We ran r2SCAN, from the optical spectrum on HfZr₂B₄Cl₂ [P3̄m1] (wavelength: 633, thickness: 10) and found that its Drude plasma frequency is 3.73 eV.
When TiSiC₂ [P3m1] is calculated with PET-OMAD-S (machine-learned potential), the average volume per atom is 11.6 Å3/atom.